Simulation summary

formula  symmetry  case  method  lowest optical phonon at the zone centre (negative if imaginary) [cm⁻¹]
CuSnPTe  R3m  on the lattice of CuSnAsTe  DFT-PBEsol  46.06
Ta2Cr2O11  R-3m, #166  -  PET-OMat-S+D3(BJ) (machine-learned potential)  -34.79
TiTa2Mo3  P4/mmm, #123  -  DFT-PBEsol  63.24
NbW3Al4  Pm, #6  -  DFT-r2SCAN  82.33